Simulation summary

- Be2Ta in P6/mmm: HSE06 conventional cell volume (Z = 1) 33.93 Å³
- ReW3O12 in P4/mmm, #123: LAK conventional cell volume (Z = 1) 221.5 Å³